ThU3B8 (space group #191) by r²SCAN (remark: the magnetic order is undecided) => net magnetic moment per formula unit 0.00 μB
HfBeBi (space group #129) by r2SCAN+rVV10 => magnetic moment 0.00 μB/formula unit